Simulation summary

PET-OMat-S (machine-learned potential) gives C14 Fe2Hf (P63/mmc, No. 194) a cell volume of 166.9 Å³ and a number of formula units Z of 4.

r²SCAN+D3(BJ)+SOC gives the scandium indium sulfide ScInS3 (P21/m, No. 11) a unit cell volume (10 atoms) of 222.7 Å³.

PET-OMat-S (machine-learned potential) predicts that BaIrRh2In4 (C2/m) has a volume of the conventional unit cell of 369.7 Å³, a number of atoms in the cell of 16 and a volume per atom of 23.10 Å³.

r²SCAN predicts that Ni2Zn3 intermetallic (P4/mmm, No. 123) has a volume of the conventional unit cell (Z = 2) of 120.4 Å³.

revTPSS gives the nickel germanide NiGe (P213, No. 198) a unit cell volume of 100.6 Å³ and a number of atoms in the cell of 8.

PBEsol predicts that the tin silicide Sn2Si (P3m1, No. 156) has a unit-cell volume (6 atoms) of 184.6 Å³.

MACE-MPA-0 (machine-learned potential) predicts that Ga5AlAs2Sb4 (P3m1) has a cell volume (Z = 1) of 334.1 Å³ and a volume per atom of 27.84 Å³.

r²SCAN predicts that Ge2Si2TiW (C2, No. 5) has a volume of the conventional unit cell of 175.6 Å³ and a number of formula units Z of 2.

RPBE predicts that zinc-blende SiGe (F-43m) has a cell volume V of 180.6 Å³ and a number of atoms in the cell of 8.

MACE-MPA-0 (machine-learned potential) predicts that the zinc nickel oxide Zn3NiO4 (Cmmm, No. 65) (remark: not the ground state) has a volume of the unit cell (16 atoms) of 160.3 Å³ and a volume per atom of 10.02 Å³.

r²SCAN predicts that Ba(IO3)2 (C2/c) has a unit cell volume (Z = 4) of 672.5 Å³.

PBE gives La2O5Te (Cc, No. 9) a unit-cell volume (32 atoms) of 539.5 Å³ and a volume per atom of 16.86 Å³.

r²SCAN+rVV10 gives Cs2PbCu2Cl6 (C2/m) a volume of the unit cell (Z = 2) of 656.7 Å³ and a volume per atom of 29.85 Å³.

r²SCAN predicts that the scandium gallium aluminum oxide ScGa6AlO12 (R3, No. 146) has a unit cell volume (hexagonal axes, 60 atoms) of 587.4 Å³.

PBE predicts that Ti2Nb3 intermetallic (C2/m, No. 12) has a volume of the conventional unit cell (10 atoms) of 176.6 Å³.

PBEsol gives AsS5W (C2/c, No. 15) a volume of the unit cell of 601.0 Å³ and a number of formula units Z of 4.